First-principles data

With PBEsol, we obtain for KHgF₃ in Pm-3m a formation energy of -1.94 eV per atom. Calculations on ordered AlP₀.₅As₀.₅ in I-42d with r2SCAN yield a volume of 21.6 Å³ per atom. With TM, we obtain for MgFeCr₃AlO₈ in R3m (remark: not the ground state) a density of states within about 0.4 eV of the Fermi level of 0.197 states/eV per atom, a spin polarisation near the Fermi level of -98.60 % and a largest spin moment on one atom of 3.548 μB. With HSE06 with spin–orbit coupling, we obtain for electron carriers in Al₅P₃S₃ in Pmm2 a highest power factor over relaxation time (with a coefficient of at least 100 microvolt per K, 300 K) of 7.1 ×10¹⁰ W/(m K² s). With r²SCAN+rVV10, we obtain for ZnBeTe₂ in I-42d a computed band gap of 2.32 eV. With r²SCAN+U, we obtain for Lu2CuB4O10 in P21/c an electrons per atom (filled shells, Lu 5d) of 1.2, a band centre from the valence band top (filled shells, Lu 5d) of -3.42 eV, an electrons per atom (filled shells, Lu 4f) of 14, a band centre from the valence band top (filled shells, Lu 4f) of -2.07 eV, an electrons per atom (filled shells, Cu 3d) of 9.2 and a band centre from the valence band top (filled shells, Cu 3d) of -3.40 eV. With r2SCAN, we obtain for YSiO in R-3m a strongest Raman line of 228 cm-1, a strongest Raman line percent of area of 33, a strongest Raman line efficiency of 580 ×10⁻⁹ per cm per sr, a total Raman efficiency of 1700 ×10⁻⁹ per cm per sr and a mean electronic permittivity of 9.02. With r2SCAN, we obtain for Ca3Pd2Ag3 in P-62m a mean Bader basin volume (Ca) of 14.0 Å³, a mean Bader basin volume (Pd) of 27.3 Å³ and a mean Bader basin volume (Ag) of 27.2 Å³. Calculations on Hf₆Fe₅Co in Immm with r2SCAN yield a mean Bader charge (Hf) of 1.29 e, a mean Bader charge (Fe) of -1.30 e and a mean Bader charge (Co) of -1.26 e. Calculations on amorphous Ca-Mg (45 at.% Mg, balance Ca) with r2SCAN (remark: a learned potential made the glass; not converged) yield a thermopower at 300 K of 5.5 μV/K. Calculations on Rb₂La₂NpS₆ in C2/m with r²SCAN+rVV10 yield a site moments (Np) of 2.94 μB. With r2SCAN, we obtain for the (100) face of LaIrAuGa₂ in P4/nmm (4.3 Å thick layer) a density of states within about 0.2 eV of the Fermi level of 0.428 states/eV per atom.